Calculated properties

FeIr₃Ga₂ (P4/mmm)
functional: r²SCAN
Fe magnetic moment: 3.39 μ_B

Rb₂NpPu₂Se₆ (C2/m)
functional: r2SCAN+rVV10
Np magnetic moment: 3.17 μ_B
Pu magnetic moment: 4.79 μ_B

LaCeTi₂O₆ (Pmn2₁)
functional: r2SCAN+U
Ce magnetic moment: 0.98 μ_B
Ti magnetic moment: 0.66 μ_B

cordylite-(Ce) NaBaCe₂(CO₃)₄F
functional: r2SCAN+U
Ce magnetic moment: 0.94 μ_B